First-principles data

Calculations on PtTe in R-3m (scheme: MBD-FI, parts: layers) with HSE06+MBD-FI (on r2SCAN+D4's structures) yield an exfoliation energy in HSE06+MBD-FI of 47.7 meV/Å².